DFT results

Q: What does GAM give for NbNi7 (space group P-6m2)?
A: The volume of the conventional unit cell (Z = 1) is 93.64 Å³ and the volume per atom is 11.70 Å³.

Task: estimate the r2SCAN result for Ba6Fe3Ge5Te5 (space group #166).
Answer: cell volume V (hexagonal axes) 1856 Å³ and number of formula units Z 3

Task: estimate the PBE result for NdCo2Ge (space group Pnma).
Answer: cell volume (Z = 4) 268.6 Å³ and volume per atom 16.79 Å³

Task: estimate the PBEsol result for EuS (space group #225).
Answer: unit cell volume (Z = 4) 186.5 Å³ and volume per atom 23.31 Å³

Q: What does r2SCAN give for MgLiTe2 (space group #38)?
A: The unit-cell volume (Z = 2) is 226.0 Å³.

Q: What does r2SCAN give for Ca3Fe2C2H (space group I-4m2)?
A: The conventional cell volume (Z = 2) is 275.5 Å³.

Q: What does r2SCAN give for SnSi2Ge3 (space group #9)?
A: The unit cell volume (Z = 4) is 562.7 Å³.

Task: estimate the r2SCAN result for YSn (space group Pnma).
Answer: volume of the unit cell (8 atoms) 220.2 Å³ and volume per atom 27.52 Å³